DFT results

1. Ti2ZnZr3 (P4/mmm), with the lattice vectors of MgZr3Ti2: WC calculated energy gap 0.0 eV
2. keithconnite (Pd20Te7): r²SCAN calculated energy gap 0.0 eV